Q: What does rVV10 give for SrPb2O2F2 (C2/m)?
A: The cell volume is 277.8 Å³, the number of atoms in the cell is 14 and the volume per atom is 19.84 Å³.